| Crystal | Symmetry | Functional | Calculated band gap [eV] |
|---|---|---|---|
| BaF7Mo | P21/c | HSE06 | 2.34 |
| BaRb2S4Zn2 | P-1 | HSE06 | 3.07 |